Simulation summary

RbTaSBr4 (C2, no. 5)
functional: r²SCAN+rVV10
cell volume: 426.9 Å³
number of atoms in the cell: 14
volume per atom: 30.49 Å³